| crystal | symmetry | theory | result |
|---|---|---|---|
| Tm₂Ni₃Si₅ | Ibam, no. 72 | r2SCAN meta-GGA | energy above hull 0.0 meV/atom; states at Fermi level 0.25 per eV per atom; unenhanced Sommerfeld coefficient 5.8 mJ/(mol K²); density 7.49 g/cm³ |
| Sr₂Pd₆SiSb | C2/m, no. 12 | r2SCAN meta-GGA | energy above hull 79 meV/atom; cohesive energy 4.23 eV/atom; states at Fermi level 0.41 per eV per atom; unenhanced Sommerfeld coefficient 9.8 mJ/(mol K²); density 7.42 g/cm³; formation energy with spin-orbit coupling -0.688 eV/atom |
| YCoGe3 | Cmmm | r2SCAN meta-GGA | energy above hull 0.0 meV/atom; cohesive energy 4.60 eV/atom; states at Fermi level 0.51 per eV per atom; unenhanced Sommerfeld coefficient 5.95 mJ/(mol K²); density 6.80 g/cm³ |
| Cu₃(AsF₆)F₆ | Im3̄m, no. 229 | r2SCAN meta-GGA | energy above hull 53 meV/atom; cohesive energy 3.47 eV/atom; states at Fermi level 0.40 per eV per atom; unenhanced Sommerfeld coefficient 14.9 mJ/(mol K²); density 3.73 g/cm³ |
| LaCu3Zn2 | Cmmm | r2SCAN meta-GGA | energy above hull 0.0 meV/atom; cohesive energy 3.35 eV/atom; states at Fermi level 0.52 per eV per atom; unenhanced Sommerfeld coefficient 7.32 mJ/(mol K²); density 7.75 g/cm³ |
| Pd6Au3Ga | P21/m | r2SCAN meta-GGA | energy above hull 7 meV/atom; cohesive energy 4.03 eV/atom; states at Fermi level 0.52 per eV per atom; unenhanced Sommerfeld coefficient 12.3 mJ/(mol K²); density 13.83 g/cm³; formation energy with spin-orbit coupling -0.265 eV/atom |
| Hf₂NiPd₃Al₂ | P3m1, no. 156 | r2SCAN meta-GGA | energy above hull 18 meV/atom; cohesive energy 5.39 eV/atom; states at Fermi level 0.57 per eV per atom; unenhanced Sommerfeld coefficient 10.80 mJ/(mol K²); density 10.11 g/cm³; formation energy with spin-orbit coupling -0.780 eV/atom |
| ZrTa₃N₆ | P2₁/m, no. 11 | r2SCAN meta-GGA | energy above hull 27 meV/atom; cohesive energy 7.21 eV/atom; states at Fermi level 0.17 per eV per atom; unenhanced Sommerfeld coefficient 3.9 mJ/(mol K²); density 10.88 g/cm³; formation energy with spin-orbit coupling -1.377 eV/atom |